triclinic C6H6CdINO3 (P-1) | r2SCAN+rVV10 | shear elastic modulus 6.8 GPa | modulus of elasticity 17.9 GPa | Poisson's coefficient ν 0.33 | ρ 2.78 g/cm^3 | K 14.6 GPa | universal anisotropy index (5G_V/G_R + K_V/K_R − 6) 4.7